First-principles data

tetragonal H3 Li2 Pd3 (I4/mmm) | r²SCAN | cell volume (Z = 2) 156.6 Å³ | volume per atom 9.790 Å³
LiCrS2 (P-3m1) | GGA-PBEsol | cell volume (4 atoms) 59.48 Å³
cubic Ir6 Rh1 Ti1 (Fm-3m) | MS-B86bl | cell volume 447.4 Å³ | number of formula units Z 4 | volume per atom 13.98 Å³
KCa2Y2ZrSb2Te2Cl (P4/nmm) | DFT-LDA | cell volume (22 atoms) 606.5 Å³
trigonal O9 Po3 W1 (P-3) | r2SCAN+rVV10 | cell volume 350.7 Å³ | number of formula units Z 2 | volume per atom 13.49 Å³
hexagonal Be1 Cs1 F1 S1 (P-6m2) | HSE | cell volume (Z = 3) 315.6 Å³ | volume per atom 26.30 Å³
Sc3Ga2N5 (I4/mmm) | PET-OMat-S+D3(BJ) (machine-learned potential) | cell volume 213.9 Å³ | number of formula units Z 2
NaBiTe2 (R3m) | PET-MAD-S 1.6 (machine-learned potential) | cell volume (hexagonal axes, Z = 3) 404.9 Å³ | volume per atom 33.74 Å³
trigonal La2 N9 Re1 Sr1 W2 (P3c1) | r²SCAN | cell volume (Z = 2) 388.5 Å³
tetragonal Ba1 Ge2 Ni1 Sn1 (I4mm) | SevenNet-0 (machine-learned potential) | cell volume (Z = 2) 225.2 Å³
tetragonal Hf4 Pd1 Rh1 (P4/mmm) | PET-MAD-S 1.6 (machine-learned potential) | cell volume 113.9 Å³ | number of formula units Z 1
orthorhombic Ge1 Si1 Ti1 Zr1 (Pmm2) | GGA-PBEsol | cell volume 65.97 Å³ | number of formula units Z 1
RbK4AuP2 (P63/mmc) | r2SCAN+rVV10 | cell volume (16 atoms) 517.3 Å³ | volume per atom 32.33 Å³
hexagonal Gd1 O3 Ti1 (P63/mmc) | r²SCAN | cell volume 130.9 Å³ | number of formula units Z 2
KSe3I (R3m) | MACE-MPA-0 (machine-learned potential) | cell volume (hexagonal axes, 15 atoms) 583.0 Å³ | volume per atom 38.86 Å³
Cs3Ca2H7 (Cmmm) | r2SCAN+rVV10 | cell volume 504.5 Å³ | number of formula units Z 2 | volume per atom 21.02 Å³
hexagonal Mn2 Ta1 (P63/mmc) | optB86b-vdW | cell volume (Z = 4) 154.9 Å³
antifluorite potassium sulphide | GGA-PBE | cell volume 417.1 Å³ | number of formula units Z 4 | volume per atom 34.76 Å³
rhombohedral Li1 Zn7 Zr6 (R-3) | r²SCAN | cell volume (hexagonal axes, Z = 3) 753.1 Å³
orthorhombic Co1 Cu5 (Cmmm) | EAM (force field) | cell volume (12 atoms) 140.5 Å³
orthorhombic Cu2 Ge3 Sr3 (Cmcm) | PET-OMat-S (machine-learned potential) | cell volume 802.4 Å³ | number of atoms in the cell 32 | volume per atom 25.07 Å³
Bi2Te3 (Pnma) | r2SCAN+D3(BJ) | cell volume (Z = 4) 702.4 Å³
NbMoPt2 (Pmm2) | MACE-MPA-0 (machine-learned potential) | cell volume (Z = 1) 63.22 Å³
hexagonal Al1 Ta1 W1 (P-6m2) | GGA-PBEsol | cell volume 49.67 Å³ | number of formula units Z 1